formula	symmetry	system	theory	remark	result
Pt6CdAg3	Pm	+2.25% biaxial strain in the (010) plane	DFT-PBEsol	doubtful	strain energy per atom 16.92 meV per atom
InGa$_{3}$PSb$_{3}$	No. 156	uniaxial [0001] strain of +2%	DFT-PBEsol	-	strain energy per atom 3.463 meV per atom; axial stress under uniaxial loading (tensile positive) 2.029 GPa
ordered Al$_{0.5}$In$_{0.5}$O	No. 107	uniaxial [110] strain of -2%	MACE-MPA-0 (machine-learned potential)	-	strain energy per atom 4.594 meV per atom; axial stress under uniaxial loading (tensile positive) -4.797 GPa
LaNiO$_{4}$	No. 2	uniaxial [001] strain of -2%	PET-OMat-S (machine-learned potential)	-	strain energy per atom 1.454 meV per atom; axial stress under uniaxial loading (tensile positive) -1.806 GPa
LiRhS2	P-3m1	+3% shear strain between [0001] and [1-100]	DFT-r2SCAN	-	strain energy per atom 1.404 meV per atom; stress in shear 0.947 GPa
Ti$_{3}$TaC$_{2}$N$_{2}$	No. 166	biaxial ε$_{∥}$ = +1.5%, (10$\bar{1}$0) plane	GFN1-xTB (tight binding)	-	strain energy per atom 5.727 meV per atom; mean biaxial stress (tension positive) 6.344 GPa
w-AlN	-	biaxial ε$_{∥}$ = -0.75%, (11$\bar{2}$0) plane	MEAM (force field)	-	strain energy per atom 0.987 meV per atom; mean biaxial stress (tension positive) -1.712 GPa
Nb5Ga	P2/m	+0.75% uniaxial strain along [100]	MACE-MPA-0 (machine-learned potential)	-	strain energy per atom 0.341 meV per atom; axial stress under uniaxial loading (tensile positive) 0.845 GPa
TaWMo4CuIr	Pmm2	+3% biaxial strain in the (010) plane, other dimensions held	HISS	-	strain energy per atom 54.42 meV per atom; mean biaxial stress (tension positive) 17.61 GPa
Ge$_{2}$SiN$_{4}$	No. 74	-2.25% (001) biaxial strain, out-of-plane dimension fixed	PET-OMAD-S (machine-learned potential)	-	strain energy per atom 18.83 meV per atom; mean biaxial stress (tension positive) -14.96 GPa
Ga8Te3Se5	P3m1	+4.5% biaxial strain in the (0001) plane	r²SCAN+D3(BJ)	-	strain energy per atom 33.11 meV per atom; mean biaxial stress (tension positive) 4.128 GPa
RbLiGeF6	P312	+2.4% shear strain between [0001] and [1-100]	DFT-r2SCAN	-	strain energy per atom 0.430 meV per atom; stress in shear 0.372 GPa
Cd$_{3}$PBrI$_{2}$	No. 6	uniaxial [010] strain of +0.75%	CHGNet 0.3.0 (machine-learned potential)	-	strain energy per atom 0.105 meV per atom; axial stress under uniaxial loading (tensile positive) 0.113 GPa
Mn$_{2}$Ge	No. 194	biaxial ε$_{∥}$ = -0.5%, (0001) plane	DFT-HSE06	doubtful	strain energy per atom 0.472 meV per atom; mean biaxial stress (tension positive) -0.788 GPa
B20 PtAl	-	uniaxial [111] strain of +2.4%	MEAM (force field)	-	strain energy per atom 3.574 meV per atom; axial stress under uniaxial loading (tensile positive) 3.062 GPa
Ag$_{5}$Sn	No. 5	biaxial ε$_{∥}$ = -3%, (100) plane	PET-MAD-S 1.6 (machine-learned potential)	-	strain energy per atom 11.83 meV per atom; mean biaxial stress (tension positive) -3.585 GPa
Ca3AlO	Pm-3m	+1% uniaxial strain along [110]	DFT-HSE06	doubtful: the k-mesh, or the interpolation on it, may be too coarse	strain energy per atom 0.754 meV per atom; axial stress under uniaxial loading (tensile positive) 1.048 GPa
YHBr2	P63/mmc	+1.2% biaxial strain in the (0001) plane	DFT (LDA)	-	strain energy per atom 2.319 meV per atom; mean biaxial stress (tension positive) 1.492 GPa
HfSnS$_{2}$Se$_{2}$	No. 164	biaxial ε$_{∥}$ = -1.5%, (0001) plane	r²SCAN+D3(BJ)	-	strain energy per atom 5.625 meV per atom; mean biaxial stress (tension positive) -2.500 GPa
ordered Si$_{0.3}$Ge$_{0.7}$	No. 160	biaxial ε$_{∥}$ = -1%, (0001) plane	GFN1-xTB (tight binding)	-	strain energy per atom 2.313 meV per atom; mean biaxial stress (tension positive) -1.584 GPa
Ca$_{2}$AuO$_{2}$Cl	No. 166	+2% (0001) biaxial strain, out-of-plane dimension fixed	MACE-MPA-0+D3(BJ) (machine-learned potential)	-	strain energy per atom 7.314 meV per atom; mean biaxial stress (tension positive) 2.979 GPa
SnSi$_{2}$O$_{6}$	No. 21	biaxial ε$_{∥}$ = -2.4%, (001) plane	rigid-ion Morse (force field)	-	strain energy per atom 5.918 meV per atom; mean biaxial stress (tension positive) -2.358 GPa
Al4SiC4	P63mc	+2% uniaxial strain along [1-100]	MS2	-	strain energy per atom 4.446 meV per atom; axial stress under uniaxial loading (tensile positive) 6.401 GPa
AgAlS$_{2}$	No. 156	sheared by +1.12% between the [0001] and [11$\bar{2}$0] axes	DFT-PBEsol	-	strain energy per atom 0.168 meV per atom; stress in shear 0.270 GPa